Simulation summary

Task: estimate the r2SCAN+rVV10, from the optical spectrum result for ZnZrTe (space group P4/nmm).
Answer: Drude plasma energy ħω_p 4.05 eV

Q: What does r2SCAN, from the optical spectrum give for BaGe3 (space group I4/mmm)?
A: The Drude plasma energy ħω_p is 4.48 eV.

Task: estimate the r2SCAN+rVV10, from the optical spectrum result for Li2PtN (space group P6/mmm).
Answer: Drude plasma energy ħω_p 6.03 eV

Q: What does r2SCAN+rVV10, from the optical spectrum give for Li5Cd2Bi5 (space group P4mm)?
A: The Drude plasma energy ħω_p is 7.44 eV.

Q: What does r2SCAN+rVV10, from the optical spectrum give for HgI4 (space group P-4m2)?
A: The Drude plasma energy ħω_p is 4.55 eV.

Q: What does r2SCAN, from the optical spectrum give for YRe2AlC (space group Cmcm)?
A: The Drude plasma energy ħω_p is 3.61 eV.

Task: estimate the r2SCAN, from the optical spectrum result for Ca2PdGe3 (space group P6/mmm).
Answer: Drude plasma energy ħω_p 3.38 eV

Task: estimate the r2SCAN, from the optical spectrum result for MgPtGa (space group Pnma).
Answer: Drude plasma energy ħω_p 5.92 eV